Simulation summary

HSE06 gives a H interstitial (H(i)) in ordered Sr0.5Ca0.5P [P-62m, No. 189] an ε(-/+) − E_v of 0.27 eV and an E_c − ε(-/+) of 0.86 eV. r2SCAN+rVV10 gives the 121Sb Mössbauer spectrum of AuSbCl6 [P-1] a Sb IS vs. InSb of 2.88 mm/s, a Sb quadrupole coupling constant of -7.06 mm/s, an electric field gradient (EFG) V_zz at antimony nuclei of 16.1 ×10²¹ V/m² and an asymmetry parameter of the electric field gradient at Sb of 0.04. r2SCAN+rVV10 gives the (010) KBaBi surface [Pnma, No. 62] a surface energy σ of 0.5 J/m2. r2SCAN+rVV10 shifted to the HSE06 gap gives Ca2ZnBiSb [Cmc2_1, No. 36] a calculated onset–gap separation (E_onset − E_gap) of 0.20 eV, a direct absorption edge (α = 10 μm⁻¹) of 1.97 eV, a direct-transition absorption coefficient α(589 nm) of 14 per μm and an ideal PCE at 0.5 μm absorber thickness (direct transitions only) of 10.4 %. r2SCAN gives RhO(PO4) [C2/c, No. 15] an electric field gradient (EFG) V_zz at rhodium nuclei of 5.39 ×10²¹ V/m², an asymmetry parameter of the electric field gradient at Rh of 0.43, an electric field gradient (EFG) V_zz at phosphorus nuclei of 0.52 ×10²¹ V/m² and an asymmetry parameter of the electric field gradient at P of 0.37. r2SCAN predicts that the (110) surface of IrNi3CuAl5 [P4mm] (6.2 Å film) has a surface energy σ of 1.7 J/m2. SevenNet-l3i5 (machine-learned potential) predicts that Hf6CdBi2 [P-62m, No. 189] (remark: doubtful: it relaxed to a cell whose proportions differ from the given one's by over 8%; without LO-TO splitting) has a highest optical phonon frequency at Γ of 180 cm^-1. HSE06 predicts that MgIn4P4Te [Imm2, No. 44] has a calculated E_g of 1.6 eV. HSE06 gives Si2ON2 [Imm2] (temperature: 300) a κ_L,c (300 K, BTE, HSE06) of 76.04 W/(m·K). HSE06 predicts that CaY15O24 [C2, No. 5] has a calculated band gap in one spin channel of 5.73 eV. r2SCAN gives Zr in place of Co at the interface of CoSi2(001) on Si(001), sevenfold (1.69×10¹⁴ per cm²) (remark: another sort of site lies lower; the contact is strongly strained; a lone dopant may differ; an idealized interface; this method failed its lab check) an energy difference, interstitial in the Si interior minus principal interface site of 3.96 eV, a site preference energy for Co substitution in the interface, measured from the main interface site of 0.00 eV, a relative energy of the interface interstitial (main interface site as zero) of -0.32 eV, a relative energy when substituting for Co in the first CoSi2 atomic layer (main interface site = 0) of 1.57 eV, a site energy when replacing cobalt in the interior of CoSi2, with the main interface site taken as zero of 3.19 eV and an interstitial site energy in the bulk-like region of CoSi2, referenced to the main interfacial site of 1.99 eV. HSE06 gives CoCr2Se4 [Fd-3m, No. 227] a calculated minimum vertical gap between the valence and conduction bands of 1.63 eV.